Calculated properties

r2SCAN predicts that Al8Mo3 (space group C2/m) (at T = 600 K) has an ω at 50% κ_ph accumulation of 114 cm⁻¹ and an ω at 90% κ_ph accumulation of 253 cm⁻¹.
r2SCAN+rVV10 predicts that PrK2Br5 (space group Pnma) (at T = 300 K) has an ω at 50% κ_ph accumulation of 24 cm⁻¹ and an ω at 90% κ_ph accumulation of 85 cm⁻¹.